{"compound": "Ba-Au-Cu compound Ba2AuCu", "space_group": "Fm-3m", "method": "AM05", "volume of the unit cell (Z = 4) [Å³]": 476.0, "volume per atom [Å³]": 29.75}
{"compound": "CdZn2TeSe2", "space_group": "Cc", "method": "r2SCAN+rVV10", "volume of the unit cell (24 atoms) [Å³]": 625.0, "volume per atom [Å³]": 26.04}